Calculated properties

Task: estimate the r2SCAN meta-GGA result for Zr3Pd2PtIn3 (space group No. 189).
Answer: energy above the ground-state hull 40 meV atom⁻¹, cohesive energy Ec 4.97 eV atom⁻¹, density of states at the Fermi level 0.32 per eV per atom, bare Sommerfeld coefficient 6.84 mJ/(mol K²), mass density 9.68 g/cc and SOC-corrected formation energy -0.731 eV atom⁻¹

Q: What does PBEsol+DMFT give for Nb2CSe2 (space group No. 166)?
A: The electronic specific heat coefficient Cel/T is 2.840 mJ/(mol K²).

Q: What does r2SCAN meta-GGA give for Sc2Se3 (space group Fddd)?
A: The volume V at room temperature is 24.54 Å3/atom, the density ρ at room temperature is 4.42 g/cc, the static-lattice bulk modulus is 52 GPa, the bulk modulus B at 0 K is 51 GPa, the bulk modulus B at room temperature is 49 GPa and the isobaric heat capacity at room temperature is 119.0 J/(mol K).
Experimentally, it has a density of 4.55 g/cm³ (Sc2S3 type, orthorhombic, 298 K).

Q: What does DFT (PBEsol) give for ilmenite cadmium metastannate (CdSnO3) (space group No. 148)?
A: The directionally averaged linear coefficient of thermal expansion (CTE) at room temperature is 7.425 ppm/K, the average Grüneisen parameter at room temperature is 1.219, the constant-pressure heat capacity at room temperature is 100.85 J/(mol K) and the third-law entropy at 298.15 K is 110.80 J/(mol K).

Task: estimate the r2SCAN+DMFT at 600 K with a fixed double counting result for LuNi2Ge3 (space group No. 139).
Answer: share of the density of states projected onto magnetic ions at the poorer gap edge in dynamical mean-field theory (0 if there is no gap or a wide band sets it) 0.00 % and electronic heat capacity coefficient by DMFT 6.852 mJ/(mol K²)

Q: What does r2SCAN meta-GGA give for GaTaO4 (space group Pna21)?
A: The constant-volume heat capacity at 50 K is 14.4 J/(mol K), the constant-volume heat capacity at 100 K is 42.0 J/(mol K), the constant-volume heat capacity at 200 K is 85.8 J/(mol K), the constant-volume heat capacity at 298 K is 111.0 J/(mol K), the constant-volume heat capacity at 600 K is 137.4 J/(mol K) and the constant-volume heat capacity at 1000 K is 145.2 J/(mol K).

Q: What does r2SCAN meta-GGA give for Sr3Au4In7 (space group C2/m)?
A: The energy above the ground-state hull is 12 meV atom⁻¹, the cohesive energy Ec is 3.17 eV atom⁻¹, the density of states at the Fermi level is 0.41 per eV per atom, the bare Sommerfeld coefficient is 13.4 mJ/(mol K²), the mass density is 8.81 g/cc and the SOC-corrected formation energy is -0.618 eV atom⁻¹.

Q: What does PBEsol+DMFT give for RuCo2Pt4Ni (space group No. 10)?
A: The electronic specific heat coefficient Cel/T is 76.656 mJ/(mol K²).

Q: What does r2SCAN meta-GGA give for ordered TiGa0.5Al0.5 (space group No. 123)?
A: The energy above the ground-state hull is 11 meV atom⁻¹, the cohesive energy Ec is 4.44 eV atom⁻¹, the density of states at the Fermi level is 0.70 per eV per atom, the bare Sommerfeld coefficient is 3.32 mJ/(mol K²) and the mass density is 5.07 g/cc.

Task: estimate the PBEsol+DMFT result for LiPtNiGa (space group No. 216).
Answer: electronic specific heat coefficient Cel/T 5.900 mJ/(mol K²)

Task: estimate the r2SCAN+rVV10 result for a-Al2O3-SiO2-CaO (molar ratio 56.2:28.1:15.6) (remark: a learned potential made the glass).
Answer: vibrational entropy (300 K) 1.68 k_B per atom and zero-point energy per atom 91.3 meV atom⁻¹

Q: What does PBEsol+DMFT give for LaRhAl4Si2 (space group No. 123) (lattice parameters set to SrRhAl4Si2 values)?
A: The electronic specific heat coefficient Cel/T is 5.480 mJ/(mol K²).

Q: What does DFT (PBEsol) give for layered hexagonal MgMoN2?
A: The minimum optical phonon frequency ω_min at the Γ point (imaginary modes negative) is 122.5 cm^-1, the directionally averaged linear coefficient of thermal expansion (CTE) at room temperature is 5.478 ppm/K, the in-plane (⊥ c) coefficient of linear thermal expansion at room temperature is 5.172 ppm/K, the c-axis coefficient of thermal expansion (CTE) at room temperature is 6.089 ppm/K, the average Grüneisen parameter at room temperature is 1.472 and the constant-pressure heat capacity at room temperature is 68.00 J/(mol K).

Q: What does PBEsol+DMFT give for the (010) surface of Sc2NiAs (space group Amm2) (3.7 Å film)?
A: The electronic specific heat coefficient Cel/T is 14.196 mJ/(mol K²).

Q: What does PBEsol+DMFT give for a (0001)-oriented cobalt metal surface (Co) (space group No. 191) (film thickness 6.4 Å)?
A: The electronic specific heat coefficient Cel/T is 20.14 mJ/(mol K²).

Task: estimate the r2SCAN, harmonic, at constant volume result for CaNiSi3 (space group No. 107).
Answer: lattice specific heat at 298 K in the harmonic approximation (r2SCAN) 110.5 J/(mol K)